Calculated properties

According to GGA-PBEsol, CaCrO4 (I41/amd) has a cell volume (Z = 4) of 324.8 Å³.